Ag3NbTeS3 [No. 160]; r2SCAN meta-GGA; unit cell volume (hexagonal axes, 24 atoms): 684.7 Å³; volume per atom: 28.53 Å³
KAu2Br3 [No. 63]; DFT (PBE); unit cell volume (24 atoms): 996.4 Å³; volume per atom: 41.52 Å³
TiVBr6 [No. 84]; r2SCAN+U+rVV10; cell volume V (Z = 2): 466.9 Å³
BaSrZnAs2 [No. 156]; DFT (PBEsol); conventional cell volume: 142.3 Å³; number of atoms in the cell: 5; volume per atom: 28.46 Å³
HfTiSbAs [No. 187]; r2SCAN meta-GGA; volume of the conventional unit cell: 163.3 Å³; number of formula units Z: 2
ordered Ba0.75Ca0.25S [No. 123]; HSE06 hybrid DFT; conventional cell volume (8 atoms): 245.8 Å³; volume per atom: 30.73 Å³
In2GaAlS6 [P-6m2]; MACE-MPA-0 (machine-learned potential); unit cell volume: 212.1 Å³; number of atoms in the cell: 10; volume per atom: 21.21 Å³
La2Lu2SiGeO [Cmcm]; r2SCAN meta-GGA; conventional cell volume (28 atoms): 649.9 Å³; volume per atom: 23.21 Å³